Computed values

formula, symmetry, theory, result
α-Ga2O3, "R-3c, rhombohedral", r²SCAN, average linear coefficient of thermal expansion (CTE) at 1000 K 9.2 ppm/°C; average linear coefficient of thermal expansion (CTE) at 1300 K 9.3 ppm/°C
Sc2AsTe, "P63/mmc, hexagonal", r²SCAN, average linear coefficient of thermal expansion (CTE) at 100 K 7.0 ppm/°C; average linear coefficient of thermal expansion (CTE) at 200 K 10.3 ppm/°C; average linear coefficient of thermal expansion (CTE) at 300 K 11.2 ppm/°C; average linear coefficient of thermal expansion (CTE) at 400 K 11.6 ppm/°C; average linear coefficient of thermal expansion (CTE) at 500 K 11.8 ppm/°C; average linear coefficient of thermal expansion (CTE) at 700 K 12.0 ppm/°C